r2SCAN run on Sr2ScS3 in P-3m1 finished: energy above the hull (EAH) = 89 meV atom⁻¹, cohesive energy E_c = 5.01 eV atom⁻¹, density of states at the Fermi level = 0.32 per eV per atom, Sommerfeld constant without mass enhancement = 4.50 mJ/(mol K²), crystal density = 3.72 g/cm³
r2SCAN run on TiVRu2 in #123 finished: average linear thermal expansion coefficient at room temperature = 7.304 ppm/K, overall Grueneisen parameter (T = 300 K) = 1.946, C_p at room temperature = 95.72 J/(mol K), S_298.15 = 115.40 J/(mol K)
r2SCAN run on Hf2Zr6Pd3Ag in P4/mmm finished: energy above the hull (EAH) = 0.0 meV atom⁻¹, cohesive energy E_c = 5.57 eV atom⁻¹, density of states at the Fermi level = 0.58 per eV per atom, Sommerfeld constant without mass enhancement = 16.3 mJ/(mol K²), crystal density = 9.14 g/cm³, heat of formation with spin-orbit effects included = -0.404 eV atom⁻¹
r2SCAN run on SrMn2PN2 in P21 finished: energy above the hull (EAH) = 269 meV atom⁻¹, cohesive energy E_c = 4.18 eV atom⁻¹, density of states at the Fermi level = 0.18 per eV per atom, Sommerfeld constant without mass enhancement = 2.58 mJ/(mol K²), crystal density = 4.01 g/cm³
r2SCAN+rVV10 run on Na2PuAgSb2 in #26 finished: energy above the hull (EAH) = 9 meV atom⁻¹, cohesive energy E_c = 3.05 eV atom⁻¹, density of states at the Fermi level = 0.23 per eV per atom, Sommerfeld constant without mass enhancement = 3.24 mJ/(mol K²), crystal density = 6.77 g/cm³, heat of formation with spin-orbit effects included = -0.584 eV atom⁻¹
r2SCAN run on Sc11Ag4In9 in #65 finished: energy above the hull (EAH) = 23 meV atom⁻¹, cohesive energy E_c = 3.69 eV atom⁻¹, density of states at the Fermi level = 0.58 per eV per atom, Sommerfeld constant without mass enhancement = 32.9 mJ/(mol K²), crystal density = 6.28 g/cm³
r2SCAN run on La2Ni2In3 in #12 finished: energy above the hull (EAH) = 74 meV atom⁻¹, cohesive energy E_c = 3.94 eV atom⁻¹, density of states at the Fermi level = 0.70 per eV per atom, Sommerfeld constant without mass enhancement = 11.48 mJ/(mol K²), crystal density = 7.78 g/cm³
PET-MAD, harmonic, on a structure that the potential relaxed and DFT didn't run on HfAl3Si in #59 finished: upper-to-lower edge frequency ratio of the lowest phonon band gap (machine-learning potential, 1 if no gap) = 1.13, zero-point vibrational energy (ZPVE) from a machine-learning interatomic potential = 43.2 meV atom⁻¹, S_vib (298 K, MLIP) = 128.5 J/(mol K)
PBEsol+DMFT run on TiCoAl2 in #166, (11-20) slab, 4.1 Å film finished: electronic heat capacity coefficient = 41.92 mJ/(mol K²)
r2SCAN run on YNb2Co2 in #139 finished: energy above the hull (EAH) = 96 meV atom⁻¹, cohesive energy E_c = 5.29 eV atom⁻¹, density of states at the Fermi level = 0.66 per eV per atom, Sommerfeld constant without mass enhancement = 7.75 mJ/(mol K²), crystal density = 7.33 g/cm³
r2SCAN run on Sc6FeIn2 in #189 finished: energy above the hull (EAH) = 60 meV atom⁻¹, cohesive energy E_c = 4.04 eV atom⁻¹, density of states at the Fermi level = 0.60 per eV per atom, Sommerfeld constant without mass enhancement = 12.78 mJ/(mol K²), crystal density = 4.56 g/cm³
r2SCAN run on SrPdGa in #194 finished: energy above the hull (EAH) = 35 meV atom⁻¹, cohesive energy E_c = 3.60 eV atom⁻¹, density of states at the Fermi level = 0.61 per eV per atom, Sommerfeld constant without mass enhancement = 4.32 mJ/(mol K²), crystal density = 5.95 g/cm³
r2SCAN run on Y4P3Se in #139 finished: energy above the hull (EAH) = 9 meV atom⁻¹, cohesive energy E_c = 5.62 eV atom⁻¹, density of states at the Fermi level = 0.20 per eV per atom, Sommerfeld constant without mass enhancement = 3.84 mJ/(mol K²), crystal density = 4.74 g/cm³
PBEsol+DMFT run on Co7Au in #225 finished: electronic heat capacity coefficient = 209.52 mJ/(mol K²)
r2SCAN run on Ti7VN8 in #225 finished: volume V at room temperature = 9.54 A^3/atom, ρ(300 K) = 5.42 g/cm³, static bulk modulus = 288 GPa, 0 K bulk modulus = 281 GPa, 300 K bulk modulus = 277 GPa, constant-pressure heat capacity at room temperature = 304 J/(mol K)
r2SCAN run on ZnMoO4 in #2 finished: isochoric heat capacity C_V at T = 50 K = 24.6 J/(mol K), isochoric heat capacity C_V at T = 100 K = 57.6 J/(mol K), isochoric heat capacity C_V at T = 200 K = 94.2 J/(mol K), isochoric heat capacity C_V at T = 298 K = 112.8 J/(mol K), isochoric heat capacity C_V at T = 600 K = 136.2 J/(mol K), isochoric heat capacity C_V at T = 1000 K = 144.6 J/(mol K)